Computed values

Crystal; Symmetry; Theory; Result
Sr2MgAg3Bi4 intermetallic; P-4m2; r2SCAN+rVV10; "mean Bader charge (Sr) 1.45 e; mean Bader charge (Mg) 1.52 e; mean Bader charge (Ag) -0.35 e; mean Bader charge (Bi) -0.84 e"
Y7FeCl12 (yttrium iron chloride); R-3; r2SCAN+rVV10; "mean Bader charge (Y) 1.77 e; mean Bader charge (Fe) -2.81 e; mean Bader charge (Cl) -0.80 e"
C14H20BClFeOSn; P-1; r2SCAN+rVV10; mean Bader charge (Cl) -0.70 e
Ir2CuGa2 intermetallic; P4/mbm; r2SCAN; "mean Bader charge (Ir) -0.90 e; mean Bader charge (Cu) 0.28 e; mean Bader charge (Ga) 0.76 e"
Y2MgCrO6 (yttrium magnesium chromium oxide); P-1; r2SCAN+U; "mean Bader charge (Y) 2.23 e; mean Bader charge (Mg) 1.75 e; mean Bader charge (Cr) 2.09 e; mean Bader charge (O) -1.38 e"
tetragonal RbCrF3 perovskite; -; r2SCAN+U; "mean Bader charge (Rb) 0.90 e; mean Bader charge (Cr) 1.59 e; mean Bader charge (F) -0.83 e"
Gd5Ge3C; P63/mcm; r2SCAN; "mean Bader charge (Gd) 1.48 e; mean Bader charge (Ge) -1.80 e; mean Bader charge (C) -1.98 e"
BaCoRuAs2 (barium cobalt ruthenium arsenide); I-4m2; r2SCAN; "mean Bader charge (Ba) 1.31 e; mean Bader charge (Co) 0.11 e; mean Bader charge (Ru) -0.19 e; mean Bader charge (As) -0.62 e"
potassium lanthanum sulfide; R-3m; r2SCAN+rVV10; "mean Bader charge (K) 0.81 e; mean Bader charge (La) 1.92 e; mean Bader charge (S) -1.36 e"
MgAg6Al6; P6/mmm; r2SCAN; "mean Bader charge (Mg) 1.63 e; mean Bader charge (Ag) -1.05 e; mean Bader charge (Al) 0.78 e"
SrAg6Sn6 intermetallic; Immm; r2SCAN; "mean Bader charge (Sr) 1.35 e; mean Bader charge (Ag) -0.21 e; mean Bader charge (Sn) -0.01 e"
Tl3AlCr2Se6 (thallium aluminum chromium selenide); C2/m; r2SCAN; "mean Bader charge (Tl) 0.55 e; mean Bader charge (Al) 2.21 e; mean Bader charge (Cr) 1.27 e; mean Bader charge (Se) -1.07 e"
Y2Rh3Ge (yttrium rhodium germanide); P63/mmc; r2SCAN; "mean Bader charge (Y) 1.60 e; mean Bader charge (Rh) -1.03 e; mean Bader charge (Ge) -0.11 e"
Sc3Ru2Ge3 (scandium ruthenium germanide); Cmcm; r2SCAN; "mean Bader charge (Sc) 1.57 e; mean Bader charge (Ru) -1.09 e; mean Bader charge (Ge) -0.85 e"
Ca2Y5Fe2 intermetallic; Cmce; r2SCAN; "mean Bader charge (Ca) 0.87 e; mean Bader charge (Y) 0.52 e; mean Bader charge (Fe) -2.17 e"
UWC2 (uranium tungsten carbide); Pnma; r2SCAN; "mean Bader charge (U) 1.89 e; mean Bader charge (W) 1.39 e; mean Bader charge (C) -1.64 e"